Computed values

We ran DFT-r2SCAN on Sr2RhIrAl4 in Amm2 and found that its interband contribution to ε_2 at 3 eV is 6.4 and its interband contribution to ε_2 at 5 eV is 5.0.
We ran r²SCAN+U on Cl6MnNpTl in P-31c and found that its energy above the hull (EAH) is 56 meV/atom and its ρ_calc is 4.12 g/cm^3.
When BaSrO4 in C2/m (at 8 GPa) is calculated with SevenNet-0 (machine-learned potential), the volume is 14.6 A^3/atom.
When AlB4N3P2 in R3m (under biaxial strain of -2% in the (0001) plane) is calculated with r²SCANh, the computed direct gap E_g,dir is 2.058 eV.
When AsCeO2Y in I4mm is calculated with r²SCAN shifted to the HSE06 gap, the n(E ⊥ c) at 589 nm is 1.45 and the index of refraction for c-polarized light (589 nm) is 1.84.
We ran rigid-ion Morse (force field) on NiGeO3 in R32 (R32 order with 88% unlike pairs) (remark: not the ground state) and found that its bulk modulus B_0 is 233 GPa.
We ran DFT-r2SCAN on Ag6F8Sr in R-3 (-3% strain applied along the [1-100] axis) and found that its lowest ω_opt(Γ) (< 0 if imaginary) is 28.74 cm⁻¹.
When Ca2MnSe3 in Pnma is calculated with DFT-r2SCAN, the energy above the hull (EAH) is 96 meV/atom, the E_coh is 4.26 eV/atom and the ρ_calc is 4.16 g/cm^3.